First-principles data

## ZnSeO4 [I-4]
r2SCAN results
pressure coefficient of the band gap dE_g/dP: 13.5 meV/GPa
theoretical band gap volume deformation potential: -0.23 eV
theoretical slope of the minimum direct gap vs. ln(V/V_0): 0.10 eV
hydrostatic bulk modulus: 17.2 GPa

## monoclinic strontium silver gallium fluoride (Sr2AgGaF8) [C2/m]
r2SCAN+SOC results
valence-band spin splitting: 0.00 meV
linear-in-k valence-band spin-splitting parameter: 0.00 eV Å
conduction band spin-splitting energy: 0.00 meV
coefficient α of the linear-in-k spin splitting in the conduction band: 0.00 eV Å

## triclinic titanium vanadium oxide (Ti2V2O7) [P1]
r2SCAN+U results
B/G: 2.27
longitudinal wave speed c_L: 7.13 km/s
shear wave velocity: 3.76 km/s
average speed of sound: 4.20 km/s
Debye temperature (Θ_D): 544 K
glass limit of κ_lat: 1.5 W/m·K

## Fm-3m TiC(100) on P4/nmm LaCuOS(001)
r2SCAN+rVV10 results
remark: this method failed a lab check: work of separation
work of separation per unit area: 1.77 J m-2

## AgAuCr2Se4 [P-6m2]
r2SCAN results
remark: has imaginary modes
min. phonon freq. (imag. as negative): -23 1/cm
upper limit of the phonon spectrum: 307 1/cm

## tetragonal Mn4FePtNi4 intermetallic [P4mm]
r2SCAN results
theoretical E_g: 0.00 eV

## hexagonal Ti5Si3 (10-10) grown on ferroelectric orthorhombic HfO2 (110)
r2SCAN+rVV10 results
remark: this method failed a lab check: work of separation
work of separation per unit area: 2.95 J m-2

## LaNi2 [C2/m]
r2SCAN results
ε_1 at 633 nm: 1.4
imaginary dielectric function ε_2(633 nm): 23

## orthorhombic hafnium tin carbide (Hf3SnC) [Cmcm], (021)-oriented surface
PBEsol results
surface energy per unit area: 2.09 J m-2

## CuReF6 [P-1]
r2SCAN results
copper electric field gradient (V_zz): -21.0 ×10²¹ V/m²
Cu-site field-gradient asymmetry parameter: 0.04
magnitude of the Cu quadrupole coupling constant: 112 MHz
highest zero-field quadrupole resonance frequency of the Cu nuclei: 56.0 MHz
rhenium electric field gradient (V_zz): -13.5 ×10²¹ V/m²
Re-site field-gradient asymmetry parameter: 0.28

## tetragonal lanthanum cobalt rhodium arsenide (LaCoRhAs2) [P4/nmm]
r2SCAN results
density of states at the Fermi energy: 0.51 per eV per atom

## monoclinic Fr2Ga2P2O [C2/m]
HSE06 results
mean distance d_avg of the 3 nearest atoms from the P site: 2.442 Å